Computed values

DFT (r2SCAN) gives ZnSnS3 [R-3] a harmonic mean of the directional hole effective masses of 0.549 m₀.
DFT-PBEsol predicts that keatite (SiO2) (remark: doubtful) has a harmonic mean of the directional hole effective masses of 3.190 m₀.
MS-PBEl gives tetragonal NaInGeO4 [I-4] (remark: doubtful) a harmonic mean of the directional hole effective masses of 6.226 m₀.
HSE06+D3 predicts that monoclinic SeBr3 [Cm] (remark: doubtful) has a harmonic mean of the directional hole effective masses of 3.051 m₀.
LAK gives orthorhombic SnSi5 [Imm2] a harmonic mean of the directional hole effective masses of 0.217 m₀.
DFT (r2SCAN) gives rhombohedral NaKH2 [R3m] (remark: doubtful) a harmonic mean of the directional hole effective masses of 1.328 m₀.
DFT (r2SCAN) gives tetragonal Zn2PAt [I-42d] a harmonic mean of the directional hole effective masses of 0.269 m₀.
DFT (r2SCAN) predicts that Hg2SrZnO4 [P2/m] (remark: doubtful) has a harmonic mean of the directional hole effective masses of 1.210 m₀.
DFT (r2SCAN) predicts that monoclinic In2AlGaS4 [C2] (remark: doubtful: this method may have relaxed the cell to another structure than the given one) has a harmonic mean of the directional hole effective masses of 0.828 m₀.
DFT (r2SCAN) gives trigonal Cs2ThI6 [P-3m1] (remark: doubtful) a harmonic mean of the directional hole effective masses of 1.116 m₀.
rev-vdW-DF2 predicts that rhombohedral Pb2SeBr2 [R-3m] (-1.2% [1-100] uniaxial strain) has a harmonic mean of the directional hole effective masses of 0.511 m₀, an elastic strain energy of 0.498 meV per atom and a uniaxial stress σ (positive in tension) of -0.382 GPa.
DFT-PBEsol gives tetragonal Cs2SI4 [I4/mmm] (remark: doubtful) a harmonic mean of the directional hole effective masses of 4.632 m₀.
OFR2 gives rhombohedral Zn2SnSiO6 [R3] a harmonic mean of the directional hole effective masses of 2.366 m₀.
DFT (r2SCAN) gives hexagonal BeSe [P63/mmc] (at 8 GPa) a harmonic mean of the directional hole effective masses of 0.397 m₀.
DFT-PBEsol predicts that Mg2AlSbN4 [Pmn21] has a harmonic mean of the directional hole effective masses of 1.395 m₀.
DFT-PBEsol predicts that UH2O4 [Cmce] has a harmonic mean of the directional hole effective masses of 1.691 m₀.
DFT (r2SCAN) predicts that trigonal GaAl3B2N6 [P3m1] has a harmonic mean of the directional hole effective masses of 0.804 m₀.
DFT (LDA) gives cubic SrPtF6 [Fm-3m] (remark: doubtful) a harmonic mean of the directional hole effective masses of 5.744 m₀.
DFT (r2SCAN) predicts that orthorhombic In4AlP5 [Imm2] has a harmonic mean of the directional hole effective masses of 0.236 m₀ and a highest Γ-point phonon frequency of the simulation cell of 417.0 cm^-1.
DFT (LDA) predicts that monoclinic InGaAl2Sb4 [Cm] has a harmonic mean of the directional hole effective masses of 0.090 m₀.
DFT-PBEsol gives monoclinic Sr2P2O7 [C2/m] a harmonic mean of the directional hole effective masses of 2.675 m₀, a Hill shear modulus of 25.50 GPa, an aggregate Young's modulus Y (VRH) of 69.29 GPa, a Poisson's ratio (Voigt–Reuss–Hill average) of 0.359, an isotropic aggregate V_P of 5.674 km s⁻¹ and an aggregate shear-wave velocity V_S of 2.664 km s⁻¹.
DFT-PBEsol predicts that tetragonal Na2ZnSiTe4 [I-4] (at 2 GPa) has a harmonic mean of the directional hole effective masses of 0.360 m₀, a second-order elastic constant C11 of 58.85 GPa, a second-order elastic constant C12 of 32.18 GPa, a second-order elastic constant C13 of 26.40 GPa and a second-order elastic constant C33 of 25.57 GPa.
WC predicts that orthorhombic Cs2La2ZnCdSe6 [Amm2] has a harmonic mean of the directional hole effective masses of 0.624 m₀.
DFT-PBEsol gives Cd5SSeTe3 [R3m] (+4.5% biaxial strain in the (0001) plane) a harmonic mean of the directional hole effective masses of 0.341 m₀, an elastic strain energy of 27.27 meV per atom and a half-trace of the in-plane stress tensor (compression negative) of 3.128 GPa.
DFT (LDA) gives LaYCN2O2 [P3m1] (remark: doubtful) a harmonic mean of the directional hole effective masses of 1.683 m₀.
hybrid DFT (HSE06) gives orthorhombic PbSnS2 [Amm2] (-0.5% biaxial strain parallel to (001)) (remark: doubtful) a harmonic mean of the directional hole effective masses of 0.209 m₀.
GFN1-xTB (tight binding) gives anatase TiO2 [I41/amd] (sheared by +0.75% between the [001] and [110] axes) (remark: doubtful) a harmonic mean of the directional hole effective masses of 1.199 m₀. Experiment gives unstrained TiO2 (anatase, I41/amd) a hole mass of 0.8 m_e (298 K).
mBEEF predicts that monoclinic RhAlI6 [C2] (remark: doubtful) has a harmonic mean of the directional hole effective masses of 1.858 m₀.
DFT-PBEsol predicts that monoclinic InGaAlSb3 [Cm] (remark: doubtful: the gap is so narrow that the bands may be inverted) has a harmonic mean of the directional hole effective masses of 0.056 m₀.
HSE06+D3(BJ) gives Nb2Sn3S10 [C2/m] (+4.5% shear strain between [010] and [100]) (remark: doubtful) a harmonic mean of the directional hole effective masses of 0.989 m₀.
BEEF-vdW predicts that tetragonal ScHfTaO6 [P42nm] has a harmonic mean of the directional hole effective masses of 2.153 m₀.
r²SCAN+rVV10 gives tetragonal ZrTiO4 [P-421m] a harmonic mean of the directional hole effective masses of 2.214 m₀.